Computed values

kesterite-type CZGS by strained cells' levels (r2SCAN, without spin-orbit coupling) => holes' deformation potential 1.8 eV